Simulation summary

Task: estimate the r2SCAN with the gap of G₀W₀@r2SCAN, with independent particles result for MgTi₂Ta₂O₁₀ (space group P4₂/mnm, #136) (gap: G0W0, wavelength: 450, height: 90).
Answer: maximum refractive index over all polarization directions at a wavelength of 450 nm 2.39